DFT results

r²SCAN run on TaNb14Sn (P4/mmm) finished: D(EF) = 1.14 per eV per atom
r2SCAN+rVV10 run on La4GeTe3 (I4/mmm) finished: D(EF) = 0.44 per eV per atom
r²SCAN run on Ti2CoRh (P4/mmm) finished: D(EF) = 0.64 per eV per atom
r2SCAN+rVV10 run on La6ZnBi2 (P-62m) finished: D(EF) = 0.57 per eV per atom
r²SCAN run on Fe5Co (Cmmm) finished: D(EF) = 0.54 per eV per atom
r²SCAN run on CaAlSi2 (Pnma) finished: D(EF) = 0.37 per eV per atom
r²SCAN run on MnRuRhAl (F-43m) finished: D(EF) = 0.47 per eV per atom
r²SCAN run on Ti2CrPd9 (P4/mmm) finished: D(EF) = 0.65 per eV per atom
r²SCAN run on BaRuIrP2 (I-4m2) finished: D(EF) = 0.33 per eV per atom
r2SCAN+U run on Ba2FeInO6 (Fm-3m) finished: D(EF) = 0.23 per eV per atom
r²SCAN run on Y4PdGe8 (Pmm2) finished: D(EF) = 0.33 per eV per atom
r²SCAN run on Zr6Pt2C (P2_1/c) finished: D(EF) = 0.62 per eV per atom
r²SCAN run on PrGa2Al2 (I4/mmm) finished: D(EF) = 0.41 per eV per atom
r²SCAN run on RuCuGa2 (P4/mmm) finished: D(EF) = 0.29 per eV per atom
r²SCAN run on ScNbCoRu (F-43m) finished: D(EF) = 0.38 per eV per atom
r²SCAN run on ScZr (C2/m) finished: D(EF) = 1.20 per eV per atom